DFT results

| Crystal | Symmetry | Case | Theory | Lattice specific heat Cv at 298 K (harmonic phonons, ML potential) [J/(mol K)] | observed |
|---|---|---|---|---|---|
| YAu3O6 | Pmmn | - | PET-MAD, harmonic, at constant volume, on a structure that the potential relaxed and DFT didn't | 192 | - |
| AuRhGe2S6 | Pc | - | PET-MAD, harmonic, at constant volume, on a structure that the potential relaxed and DFT didn't | 220 | - |
| Mg2WFe | P4/nmm | - | PET-OMat, harmonic, at constant volume, on a structure that the potential relaxed and DFT didn't | 94.4 | - |
| InRhTiO5 | P21/c | - | PET-MAD, harmonic, at constant volume, on a structure that the potential relaxed and DFT didn't | 151.2 | - |
| Zr2Nb5Pb | P4/mmm | - | a learned potential, harmonic, at constant volume, on a structure that the potential relaxed and DFT didn't | 191.2 | - |
| BiGeS4 | P21212 | - | PET-MAD, harmonic, at constant volume, on a structure that the potential relaxed and DFT didn't | 135.6 | - |
| Na6Cu3P4O16 | I-43d | - | a learned potential, harmonic, at constant volume, without any electrons' part, on a structure that the potential relaxed and DFT didn't | 505 | - |
| Ca4NiO5 | R-3m | - | PET-OMat, harmonic, at constant volume, on a structure that the potential relaxed and DFT didn't | 212 | - |
| Li4Zn3S5 | P-4m2 | - | a learned potential, harmonic, at constant volume, without any electrons' part, on a structure that the potential relaxed and DFT didn't | 257 | - |
| Lu5SbTe5 | C2/m | - | a learned potential, harmonic, at constant volume, without any electrons' part, on a structure that the potential relaxed and DFT didn't | 267 | - |
| Ba2S3 | I41md | - | a learned potential, harmonic, at constant volume, without any electrons' part, on a structure that the potential relaxed and DFT didn't | 117.0 | - |
| PdHf2O6 | P321 | - | PET-MAD, harmonic, at constant volume, on a structure that the potential relaxed and DFT didn't | 169.2 | - |
| ZnCr2ZrSe6 | Pmc21 | - | PET-OMat, harmonic, at constant volume, on a structure that the potential relaxed and DFT didn't | 236 | - |
| copper scandium oxide (CuScO2) | R-3m | - | a learned potential, harmonic, at constant volume, without any electrons' part, on a structure that the potential relaxed and DFT didn't | 76.8 | - |
| BaSnNbN3 | Pna21 | - | PET-MAD, harmonic, at constant volume, on a structure that the potential relaxed and DFT didn't | 120.0 | - |
| V2Mo2Fe2Si5 | Ibam | - | a learned potential, harmonic, at constant volume, without any electrons' part, on a structure that the potential relaxed and DFT didn't | 235 | - |
| NiW2O7 | P-1 | - | PET-OMat, harmonic, at constant volume, on a structure that the potential relaxed and DFT didn't | 185 | - |
| Rh2Sn6Ge | P-3m1 | - | PET-MAD, harmonic, at constant volume, on a structure that the potential relaxed and DFT didn't | 216.0 | - |
| Zr6AlGe | Cm | - | PET-OMat, harmonic, at constant volume, on a structure that the potential relaxed and DFT didn't | 189.6 | - |
| OsPTe | P21/c | element: Te | a learned potential, harmonic, at constant volume, on a structure that the potential relaxed and DFT didn't | 66.0 | - |
| Zn2GeO3 | P212121 | - | PET-MAD, harmonic, at constant volume, on a structure that the potential relaxed and DFT didn't | 119.4 | - |
| LiBe2GaTe4 | I-42m | - | a learned potential, harmonic, at constant volume, on a structure that the potential relaxed and DFT didn't | 174.4 | - |
| MgNi5As4 | P42mc | - | PET-MAD, harmonic, at constant volume, on a structure that the potential relaxed and DFT didn't | 233 | - |
| GeN2S2O8F6 | P-1 | - | a learned potential, harmonic, at constant volume, on a structure that the potential relaxed and DFT didn't | 332 | - |
| diberyllium carbide (Be2C) | Fm-3m | - | a learned potential, harmonic, at constant volume, without any electrons' part, on a structure that the potential relaxed and DFT didn't | 37.2 | heat capacity 43.3 J/(mol K) (298 K) |
| LaAg3Sb2 | P4/nmm | - | PET-MAD, harmonic, at constant volume, on a structure that the potential relaxed and DFT didn't | 147.0 | - |
| W3Sn2 | P-3m1 | - | PET-MAD, harmonic, at constant volume, on a structure that the potential relaxed and DFT didn't | 119.5 | - |
| Hf5B2CTe2 | R-3m | - | a learned potential, harmonic, at constant volume, on a structure that the potential relaxed and DFT didn't | 213 | - |
| Ni2TeS2 | P3 | - | PET-OMat, harmonic, at constant volume, on a structure that the potential relaxed and DFT didn't | 113.0 | - |
| BaTa2Si4O14 | Pc | - | a learned potential, harmonic, at constant volume, without any electrons' part, on a structure that the potential relaxed and DFT didn't | 346 | - |
| BaMoS3 | P21/m | - | PET-MAD, harmonic, at constant volume, on a structure that the potential relaxed and DFT didn't | 112.0 | - |
| clinopyroxene magnesium metagermanate (MgGeO3) | - | - | a learned potential, harmonic, at constant volume, on a structure that the potential relaxed and DFT didn't | 87.0 | - |